Calculated properties

According to r2SCAN, CaRhIn4 (Pmma) has a convex hull distance ΔE_hull of 0.0 meV per atom, an atomization energy per atom of 3.38 eV per atom, a density of states at the Fermi energy of 0.21 per eV per atom, a bare Sommerfeld coefficient of 2.94 mJ/(mol K²) and a mass density of 7.24 g/cm3.
At the r2SCAN level, Au3Sb (Pnma) shows a convex hull distance ΔE_hull of 69 meV per atom, an atomization energy per atom of 3.16 eV per atom, a density of states at the Fermi energy of 0.31 per eV per atom, a bare Sommerfeld coefficient of 2.92 mJ/(mol K²), a mass density of 14.26 g/cm3 and an energy of formation including the spin-orbit interaction of 0.050 eV per atom.
According to r2SCAN, RaCo2N2 (I4/mcm) has an atomization energy per atom of 4.40 eV per atom, a density of states at the Fermi energy of 0.21 per eV per atom, a bare Sommerfeld coefficient of 2.50 mJ/(mol K²), a mass density of 7.14 g/cm3 and an energy of formation including the spin-orbit interaction of -0.301 eV per atom.
At the PBEsol+DMFT level, the (100) CaRhGa3 surface (I4mm) (6.3 Å film) shows a γel of 8.135 mJ/(mol K²).